{"compound": "rhombohedral InS", "space_group": "R3m, No. 160", "method": "DFT-r2SCAN", "computed band gap volume deformation potential [eV]": 6.43, "computed dE_g^dir/d ln V [eV]": 4.80}